DFT results

With r2SCAN, we obtain for CaLaNi2 [Amm2] an elastic constant (C44) of 23.7 GPa, an elastic constant (C55) of 27.0 GPa and an elastic constant (C66) of 19.1 GPa.
Calculations on cesium thioantimonate(V) [Pnma] with r2SCAN+rVV10 yield a mean electron effective mass of 0.87 m_e.
With r2SCAN+rVV10, we obtain for FrPrSe4 [P4/nbm] a hole mass (in the ab plane) of 0.32 m_e.
Calculations on a neutral copper-site vacancy (VCu) in Cu4NiS7Si2 [P1] (1a position, fractional coordinates 0.42, 0.85, 0.3, copper-rich environment) with r2SCAN yield a unrelaxed formation energy of 0.69 eV.